Simulation summary

HSE06 predicts that TaWNiCu in Pmmm has a lowest optical phonon at the zone centre (negative if imaginary) of 83.19 cm⁻¹.